| Formula | Space group | System | Functional | Remark | Result | experimental value |
|---|---|---|---|---|---|---|
| hcp elemental potassium | - | - | DFT-r2SCAN | - | electron-phonon resistivity at 300 K 3.3 μΩ-cm | K (Im-3m): resistivity = 7.2 μΩ cm (293 K) |
| Al2CoRu | P4/mmm | - | DFT-PBEsol | - | density 7.210 g/cc; avg. NN distance rNN 2.520 Å; average bond length from Ru to its 8 closest atoms 2.520 Å; average bond length from Co to its 8 closest atoms 2.520 Å | - |
| InGa2P3 | Imm2 | (010) surface, 5.9 Å film | DFT-PBE | doubtful: it includes the strain energy of another functional's geometry | γ_surf 0.75 J m⁻² | - |
| cubic dimagnesium stannide | - | - | DFT-PBEsol | - | calculated band-gap energy 0.00 eV | band gap = 0.36 eV (indirect) |
| cubic tripotassium antimonide | - | - | MS2 | - | CBM effective mass 0.16 m_e | - |
| AsLaNi | P-6m2 | - | DFT-PBE | - | net spin moment 0.00 μ_B/atom | - |
| C2HfSi | R3m | using the TiSiC2 cell parameters | PBE0 | - | calculated min. direct gap 2.723 eV | - |
| HgS2TeZn2 | P3m1 | - | PET-OMAD-S (machine-learned potential) | - | softest optical mode frequency at q = 0 (negative if unstable) 31.04 cm^-1 | - |
| ZrIBr | P-3m1 | - | r2SCAN+rVV10 | - | energy per unit area required to peel a layer from the bulk 17.3 meV/Å^2 | - |
| InSn | P213 | - | DFT-r2SCAN | - | mean atomic volume 27.9 Å3/atom | - |
| HfLiSe2 | R-3m | - | r2SCAN+rVV10 | - | smallest principal value of ħω_p 1.72 eV; fraction of incident solar radiation absorbed by a flat surface 59 %; localized surface plasmon resonance quality factor −ε1/ε2 at 633 nm 0.00; R(633 nm) 11 %; light transmittance τv for a 10-nm-thick layer 82 % | - |
| Cu3Au-type NiPt3 | - | - | DFT-PBEsol | the magnetic order is undecided | maximum local magnetic moment 0.64 μB; μ0M 0.21 T; modulus of the electron spin polarization P(EF) 52 %; energetic preference for ferromagnetism over the lowest-lying alternative ordering 4 meV per magnetic atom | - |